Calculated properties

r²SCAN+rVV10 predicts that YAl3Se6 (P21/m) has a mass density of 4.09 g/cc and a cohesion energy of 4.43 eV atom⁻¹.
r²SCAN+rVV10 gives amorphous Sr37Al35Si28 oxide (remark: a learned potential made the glass) a ρ of 3.425 g/cc, a Young's modulus of 69.690 GPa, a mean cation coordination number of 5.038, a mean bond distance of 2.144 angstrom and a formation energy of -3.230 eV atom⁻¹.